Simulation summary

Calculations on InBF4 (space group Pnma) with r²SCAN yield an E_form of -2.7 eV/atom. Measurements on FeSO4 (phase not stated) find a formation enthalpy of -928 kJ/mol (298 K). With revPBE+D3, we obtain for FeSO4 (space group Pnma) (remark: D3 may have made this false) an E_form of -1.2 eV/atom. With r²SCAN, we obtain for CuAuGa (space group Ama2) an E_form of -0.1 eV/atom. With r²SCAN+SOC, we obtain for Pb3SnS4 (space group P4/mmm) an E_form of -0.5 eV/atom. Calculations on Pd₂Pt₃Cu₄ (space group No. 12) with r²SCAN yield an E_form of -0.1 eV/atom. With r²SCAN+rVV10, we obtain for TlPuCl₄ (space group No. 15) an E_form of -2.0 eV/atom. Calculations on α-HoSF with r²SCAN yield an E_form of -3.4 eV/atom. Calculations on BaTiAs₂O₈ (space group No. 147) with SevenNet-l3i5 (machine-learned potential) yield an E_form of -2.1 eV/atom. With r²SCAN+rVV10, we obtain for K6PuBr8 (space group R-3) an E_form of -1.9 eV/atom. With SevenNet-l3i5 (machine-learned potential), we obtain for ordered InSb₂O₄Br₀.₅Cl₀.₅ (space group No. 139) an E_form of -1.3 eV/atom. Calculations on CuPSe (space group No. 31) with HSE yield an E_form of 0.1 eV/atom. Calculations on In₂GaPAs₂ (space group No. 44) with HSE (remark: doubtful: it includes the strain energy of another functional's geometry) yield an E_form of -0.4 eV/atom. Calculations on ZnTiMoO₆ (space group No. 146) with r²SCANh yield an E_form of -2.4 eV/atom. In experiments on CuH (P63mc), the formation enthalpy is 5.1 kcal/mol (298 K). Calculations on CuH (space group P63mc) with r²SCAN+rVV10 yield an E_form of 0.1 eV/atom. Calculations on V6CrOs5 (space group Immm) with r²SCAN yield an E_form of -0.3 eV/atom. Calculations on V₅Si (space group No. 65) with TM (remark: doubtful: it includes the strain energy of another functional's geometry) yield an E_form of -0.3 eV/atom. With r²SCAN+rVV10, we obtain for CoC₆O₂N₆H₈ (space group No. 12) an E_form of -0.1 eV/atom. Calculations on ScBiSe2Cl2 (space group Cm) with r²SCAN+D3(BJ) yield an E_form of -1.5 eV/atom. Calculations on MnCoGa (space group No. 107) with HSE (remark: doubtful) yield an E_form of -0.3 eV/atom. With r²SCAN+rVV10, we obtain for Fr₂NaAlP₂ (space group No. 72) an E_form of -0.7 eV/atom. With LDA, we obtain for Y2SnN (space group R-3m) an E_form of -1.4 eV/atom. With r²SCAN+rVV10, we obtain for ScTaS₄ (space group No. 10) an E_form of -1.5 eV/atom. With mBEEF, we obtain for ordered GeSe₀.₅S₀.₅ (space group No. 8) (remark: doubtful: it includes the strain energy of another functional's geometry) an E_form of -0.2 eV/atom. With BEEF-vdW, we obtain for Cs₂AgVS₄ (space group No. 70) an E_form of -1.0 eV/atom.